ULi2F8 [I4/mmm] / DFT (r2SCAN) / E_f -3.31 eV/atom
InPt2K2 [Immm] / DFT (r2SCAN) / E_f -0.35 eV/atom